BaPdMoO6 [P312, No. 149] | DFT-r2SCAN | average self-force constant of Ba: 77 N/m | average self-force constant of Pd: 566 N/m | average self-force constant of Mo: 476 N/m | average self-force constant of O: 206 N/m
Hf3SiO8 [I-42m, No. 121], Si 2p3/2 core level | DFT-HSE06 | binding energy EB (E_VBM = 0): 98.66 eV
CdTe, Cl migration by the interstitial mechanism, zinc-blende, charge -1 | DFT-HSE06 (remark: this method missed its lab check) | Em (3D): 0.82 eV
FeTa2S6 [Cm, No. 8], electrons in the conduction band | r2SCAN with spin–orbit coupling (remark: The undoped crystal's own electrons and holes change the coefficient by 10 μV/K or more up to 10¹⁸ per cm³ at 900 K, and the second set's often at heavier doping and lower temperature too. Those values hang on the gap, and on giving electrons and holes the same relaxation time. r2SCAN usually makes a gap too narrow) | S at carrier concentration 1e+18 cm⁻³ and T = 300 K: -721 μV/K | S at carrier concentration 1e+19 cm⁻³ and T = 300 K: -523 μV/K | S at carrier concentration 1e+20 cm⁻³ and T = 300 K: -332 μV/K | S at carrier concentration 1e+21 cm⁻³ and T = 300 K: -163 μV/K